formula, symmetry, functional, crystallographic density Dx [g cm⁻³], formation energy with respect to competing phases [meV atom⁻¹]
Pr2ScRhO6, P21/c, DFT (r2SCAN), 6.89, -5